Within r²SCAN+rVV10, CsPd2Sb [Pmmn] is found to have a density of 6.73 g/cm^3, an energy above the convex hull of competing phases of 5 meV atom⁻¹, an atomization energy per atom of 3.60 eV per atom and a N(EF) of 0.45 per eV per atom.
Within r²SCAN, a Lu5Si3 contact to Si (001) is found to have a specific interface energy γi of 0.909 J m-2.
zinc-blende InAs [F-43m] was studied in r²SCAN+rVV10, where its density equals 5.60 g/cm^3, its energy above the convex hull of competing phases equals -274 meV atom⁻¹ and its atomization energy per atom equals 3.21 eV per atom. Experimentally, it has a density of 5.668 g/cm³ (zinc-blende, X-ray density from lattice constant) and a cohesive energy of 139.8 kcal/mol, or 3.031 eV per atom (sphalerite, heat of atomization from formation and evaporation heats).
Within r²SCAN, Ag2AsS3 [Cm] is found to have a bulk modulus B of 47 GPa.
The (100) surface of Ho2VO4(PO4) [I-4m2] was studied in r²SCAN (remark: 4f levels left out), where its surface electron affinity (semilocal DFT) equals 4.50 eV and its depth of the valence band maximum below the vacuum level in semilocal DFT equals 7.94 eV.
BaPdAuGa2 [P4/nmm] was studied in r²SCAN, where its D(EF) with spin-orbit interaction equals 0.41 per eV per atom.
LaPt2Sb2 [P4/nmm] was studied in r²SCAN, where its electric field gradient asymmetry η at the lanthanum nucleus equals 0.00.
ordered Ca3Mg0.5Zn0.5 [I4/mmm] was studied in r²SCAN, where its shortest Ca–Mg distance equals 3.31 Å, its shortest Ca–Zn distance equals 3.31 Å and its closest Ca–Ca contact distance equals 3.73 Å.
Within r²SCAN, Er2YbS4 [Pnma] is found to have a volume per atom of 22.6 Å3/atom.
Mg2Al7 [P-31m] was studied in r²SCAN, where its mean Bader atomic volume of magnesium equals 6.3 Å^3 and its mean Bader atomic volume of aluminum equals 20.4 Å^3.
Within r²SCAN+rVV10 shifted to the HSE06 gap, AgMg2InSe4 [Cm] is found to have a n(0) of 2.39, an electronic contribution to the dielectric constant of 5.72, a refractive index at a wavelength of 589 nm of 2.49, a Δn(λ → ∞) of 0.063, a birefringence (λ = 589 nm) of 0.287 and a direct absorption edge (α = 1 μm⁻¹) of 1.30 eV.
Hf3Ir2Zn [Cmmm] was studied in r²SCAN, where its unscreened Drude plasma energy equals 4.53 eV, its lowest unscreened intraband plasma energy over electric-field directions equals 3.44 eV, its energy of the lowest plasmon mode equals 17.18 eV, its localized surface plasmon resonance quality factor −ε1/ε2 at 633 nm equals 0.04, its solar absorptivity of the opaque material equals 43 % and its luminous transmittance T_lum for a 10 nm thin film equals 24 %.
Within r²SCAN+rVV10, Sr2Sb3 [P21/c] is found to have a convex hull distance ΔE_hull of 0.0 meV atom⁻¹, an atomization energy per atom of 3.42 eV per atom, a density of 5.42 g/cm^3 and an E_form (SOC) of -0.971 eV per atom.
Within r²SCAN, neutral copper at an interstitial site in Sr2NH [R-3m] (28-atom host supercell) is found to have a total spin magnetic moment of the cell of 1 Bohr magnetons and a largest local spin magnetic moment μ_spin of 0.098 Bohr magnetons.
Within r²SCAN, ScPd5Ga2 [I4/mmm] is found to have a stiffness matrix element C11 of 224 GPa, a stiffness matrix element C12 of 125 GPa, a stiffness matrix element C13 of 134 GPa, a stiffness matrix element C33 of 217 GPa, a stiffness matrix element C44 of 85.9 GPa and a stiffness matrix element C66 of 75.8 GPa.
Sc4TiAl5 [P4/mmm] was studied in r²SCAN, where its net magnetization equals 0.00 μB/atom.
Within r²SCAN, the (112) surface of NaPrFeAlO6 [P21/m] is found to have a surface energy γ of 1.41 J m-2.
LiCr4GaC2 [Pmma] was studied in r²SCAN, where its largest atomic magnetic moment equals 1.92 Bohr magnetons, its μ_0M_s equals 0.00 T and its absolute spin polarisation at the Fermi level equals 0.00 %.
Within r²SCAN, Sc2Zr2Ir3 [R-3m] is found to have a mean interband ε″ (800–2500 nm) of 13.
Within r²SCAN+U, CdCoTeO6 [P-31c] is found to have a Bader partial charge averaged over Cd sites of 1.46 e, a Bader partial charge averaged over Co sites of 1.71 e, a Bader partial charge averaged over Te sites of 3.41 e and a Bader partial charge averaged over O sites of -1.10 e.
Within r²SCAN, Mg4TiPt5 [P4/mmm] is found to have an inverse volume compressibility of 143 GPa.
LaLuCu2O2Te2 [P4mm] was studied in r²SCAN, where its bulk modulus B equals 78 GPa.
Holes in K2U2O7 [P21/c] was studied in r²SCAN + spin-orbit coupling, where its thermopower S with 1e+18 carriers/cm³ at 900 K equals 749 μV K⁻¹, its thermopower S with 1e+19 carriers/cm³ at 900 K equals 554 μV K⁻¹, its thermopower S with 1e+20 carriers/cm³ at 900 K equals 356 μV K⁻¹ and its thermopower S with 1e+21 carriers/cm³ at 900 K equals 162 μV K⁻¹.
Within r²SCAN+rVV10, trirutile MgSb2O6 (100) with a WC-type MoP (10-10) overlayer (remark: this method failed a lab check: work of separation) is found to have a W_sep of 1.43 J m-2.
Pd8InSb2 [C2/m] was studied in r²SCAN, where its rigidity modulus equals 34 GPa and its E equals 93 GPa.
La2Pt4AgSi3 [P-4m2] was studied in r²SCAN, where its stiffness matrix element C11 equals 196 GPa, its stiffness matrix element C12 equals 99.0 GPa, its stiffness matrix element C13 equals 128 GPa, its stiffness matrix element C33 equals 204 GPa, its stiffness matrix element C44 equals 44.8 GPa and its stiffness matrix element C66 equals 11.5 GPa.
GdCr4Al8 [I4/mmm] was studied in r²SCAN (remark: metallic, and in good metals electrons carry most of the heat), where its B/G equals 1.13, its longitudinal wave velocity equals 6.81 km/s, its transverse speed of sound equals 4.34 km/s, its average acoustic velocity equals 4.77 km/s, its Debye temp. equals 560 K and its κ_min equals 1.3 W/(m·K).
Within r²SCAN, Sr6Sn2Si [P-62m] is found to have a reflectance trough wavelength of 410 nm and a reflectance at the dip minimum of 36 %.
Within r²SCAN, La5Ge4 [C2/m] is found to have an E_f of -0.87 eV per atom.
The (010) facet of Nd3S2I5 [Pnma] was studied in r²SCAN+rVV10, where its surface energy γ equals 0.17 J m-2.
Se vacancy in CsCdAsSe3 [P21/c] (site 4e at 0.21 0.11 0.47) was studied in DD-RSH-CAM (remark: further charges may be stable), where its (2+/+) defect level above the top of the valence band equals 1.11 eV, its (2+/+) defect level below the bottom of the conduction band equals 2.37 eV, its (+/0) defect level above the top of the valence band equals 1.46 eV and its (+/0) defect level below the bottom of the conduction band equals 2.02 eV.
Within r²SCAN, La2Ir2Al3 [C2/m] is found to have an ε″ (interband, 0.5 eV) of 50, an ε″ (interband, 0.75 eV) of 43, an ε″ (interband, 1 eV) of 33, an ε″ (interband, 1.25 eV) of 26, an ε″ (interband, 1.5 eV) of 20 and an ε″ (interband, 2 eV) of 14.